Compound, Symmetry, Functional, Energy above hull (E_hull) [meV/atom], Cohesion energy [eV atom⁻¹], Electronic density of states at the Fermi level N(EF) [per eV per atom], Bare electronic specific heat coefficient γ [mJ/(mol K²)], Density ρ [g/cm3]
monoclinic Cs2Ce3S6, #12, r2SCAN+rVV10, 10, 5.12, 1.26, 32.7, 3.98